DFT results

Crystal; Space group; Functional; Result
Sc4HfAu5; P4/mmm, No. 123; r²SCAN; Hf local moment 0.30 μ_B
Fe4ZnN; C2/c, No. 15; r²SCAN; Zn local moment -0.08 μ_B
GaAl2CrS6; C2/c, No. 15; r²SCAN; Cr local moment 2.75 μ_B
NbMn2Al5; I4/mmm; r²SCAN; "Nb local moment -0.16 μ_B; Mn local moment 2.67 μ_B"
V4GaGeN2; P-6m2, No. 187; r²SCAN; Ga local moment 0.03 μ_B
Li2PuCl6; P42/mnm, No. 136; r²SCAN; Pu local moment 3.86 μ_B
Ni2Fe3W(PO4)6; R3, No. 146; r²SCAN+U; W local moment 0.44 μ_B
Mn5Co6Ga; Cmmm, No. 65; r²SCAN; Ga local moment -0.10 μ_B